Simulation summary

LDA predicts that GeSiCSn (Cm) has a volume of the conventional unit cell of 283.9 Å³ and a number of atoms in the cell of 16.